Task: estimate the r2SCAN result for HfY₂GeO₇ (No. 8).
Answer: volume of the unit cell 545.4 Å³ and number of formula units Z 4

Q: What does PET-MAD-S 1.6 (machine-learned potential) give for Sc₃AgAs₂Te₂ (No. 115)?
A: The volume of the unit cell (8 atoms) is 228.6 Å³ and the volume per atom is 28.57 Å³.

Task: estimate the SevenNet-0 (machine-learned potential) result for Na3ClI2 (P-3m1).
Answer: volume of the unit cell 183.2 Å³ and number of formula units Z 1

Task: estimate the r2SCAN result for Pd₃BaSi₅ (No. 5).
Answer: volume of the unit cell 692.6 Å³, number of atoms in the cell 36 and volume per atom 19.24 Å³

Q: What does PBEsol give for BiSn₂Te (No. 166)?
A: The volume of the unit cell (hexagonal axes, Z = 3) is 366.1 Å³ and the volume per atom is 30.51 Å³.

Task: estimate the PBEsol result for Pd₆La₂P (No. 166).
Answer: volume of the unit cell (hexagonal axes) 484.8 Å³ and number of atoms in the cell 27

Task: estimate the PET-OMat-S (machine-learned potential) result for Ga₂V₅C₃ (No. 166).
Answer: volume of the unit cell (hexagonal axes, Z = 3) 343.3 Å³

Q: What does r2SCAN give for Ni₆MnTa (No. 123)?
A: The volume of the unit cell (Z = 1) is 93.07 Å³.

Task: estimate the r2SCAN result for TlHgNa₄ (No. 69).
Answer: volume of the unit cell (48 atoms) 1374 Å³ and volume per atom 28.63 Å³

Task: estimate the LDA result for ordered Si₀.₅Sn₀.₅ (No. 156).
Answer: volume of the unit cell (8 atoms) 210.7 Å³ and volume per atom 26.33 Å³

Q: What does r2SCAN+U give for Fe₂NiF₆ (No. 1)?
A: The volume of the unit cell (9 atoms) is 114.8 Å³.

Q: What does r2SCAN give for Cu₃Se₂ (No. 113)?
A: The volume of the unit cell (10 atoms) is 173.1 Å³ and the volume per atom is 17.31 Å³.

Q: What does r2SCAN give for Pd₂YLa (No. 38)?
A: The volume of the unit cell (8 atoms) is 191.5 Å³.

Task: estimate the rigid-ion Morse (force field) result for ordered Ge₀.₅Si₀.₅O₂ (No. 113).
Answer: volume of the unit cell (12 atoms) 106.6 Å³ and volume per atom 8.880 Å³

Task: estimate the PBEsol result for Mg₃CaC₈ (No. 71).
Answer: volume of the unit cell 328.7 Å³ and number of atoms in the cell 24

Task: estimate the PBEsol result for w-indium nitride.
Answer: volume of the unit cell (4 atoms) 61.59 Å³